Simulation summary

| compound | space group | theory | result |
|---|---|---|---|
| NaRhH3 | Pm-3m | GGA-PBEsol | frequency of the lowest-lying optic mode at the zone centre 192 cm⁻¹; ω_max(Γ) without LO-TO splitting 1484 cm⁻¹; vibrational frequency of hydrogen moving in phase with its own copies 984 cm⁻¹ |
| monoclinic CdPb₂O₂Cl₂ | C2/m | r2SCAN+rVV10 | frequency of the lowest-lying optic mode at the zone centre 59 cm⁻¹; top of the phonon spectrum at Γ with the LO–TO correction applied 522 cm⁻¹; smallest eigenvalue of the total (electronic + ionic) static dielectric tensor 9.28 |
| rhombohedral SnLiBr₃ | R3c | r2SCAN+rVV10 | frequency of the lowest-lying optic mode at the zone centre 47 cm⁻¹; top of the phonon spectrum at Γ with the LO–TO correction applied 273 cm⁻¹; mean infrared-active phonon frequency 67 cm⁻¹ |
| tetragonal lead(II) titanate | - | r2SCAN+rVV10 | frequency of the lowest-lying optic mode at the zone centre 92 cm⁻¹; top of the phonon spectrum at Γ with the LO–TO correction applied 815 cm⁻¹ |
| cubic SnGa₄S₄ | Pa3̄ | r2SCAN+rVV10 | frequency of the lowest-lying optic mode at the zone centre 57 cm⁻¹; top of the phonon spectrum at Γ with the LO–TO correction applied 367 cm⁻¹; Pekar factor 1/ε_∞ − 1/ε_0 0.0423 |
| tetragonal AgLuTe₂ | P4̄2₁m | r2SCAN+rVV10 | frequency of the lowest-lying optic mode at the zone centre 37 cm⁻¹; highest vibrational frequency 164 cm⁻¹ |
| tetragonal GaInTe₅ | I4̄ | r2SCAN+rVV10 | frequency of the lowest-lying optic mode at the zone centre 50 cm⁻¹; top of the phonon spectrum at Γ with the LO–TO correction applied 218 cm⁻¹ |
| tetragonal Bi₃O₄I | P4/mmm | r2SCAN+D4 | frequency of the lowest-lying optic mode at the zone centre 56 cm⁻¹; top of the phonon spectrum at Γ with the LO–TO correction applied 498 cm⁻¹ |
| monoclinic GaZnTeCl₃ | C2/m | r2SCAN+rVV10 | frequency of the lowest-lying optic mode at the zone centre 21 cm⁻¹; top of the phonon spectrum at Γ with the LO–TO correction applied 409 cm⁻¹ |
| rhombohedral MgGeTe₂ | R3̄m | r2SCAN+rVV10 | frequency of the lowest-lying optic mode at the zone centre 42 cm⁻¹; top of the phonon spectrum at Γ with the LO–TO correction applied 254 cm⁻¹ |
| monoclinic P₂Se₂S | C2 | r2SCAN+rVV10 | frequency of the lowest-lying optic mode at the zone centre 44 cm⁻¹; top of the phonon spectrum at Γ with the LO–TO correction applied 485 cm⁻¹ |
| monoclinic LiScC₂N₄ | C2/m | r2SCAN+D4 | frequency of the lowest-lying optic mode at the zone centre 163 cm⁻¹; top of the phonon spectrum at Γ with the LO–TO correction applied 2268 cm⁻¹ |